Calculated properties

With r2SCAN, we obtain for Au5InGe in P4/mmm, #123 an interband contribution to ε_2 at 0.5 eV of 56, an interband contribution to ε_2 at 0.75 eV of 31, an interband contribution to ε_2 at 1 eV of 21, an interband contribution to ε_2 at 1.25 eV of 19, an interband contribution to ε_2 at 1.5 eV of 22 and an interband contribution to ε_2 at 2 eV of 14.
With r2SCAN, we obtain for LaScAu4 in P4/mmm, #123 an interband contribution to ε_2 at 0.5 eV of 54, an interband contribution to ε_2 at 0.75 eV of 23, an interband contribution to ε_2 at 1 eV of 22, an interband contribution to ε_2 at 1.25 eV of 26, an interband contribution to ε_2 at 1.5 eV of 28 and an interband contribution to ε_2 at 2 eV of 12.